Simulation summary

Cr3CAs(100) slab [Cmcm, orthorhombic], Cr3CAs-terminated, with Cr3CAs beneath
functional: r2SCAN meta-GGA
isotropic surface stress f (tensile positive): 0.3 N/m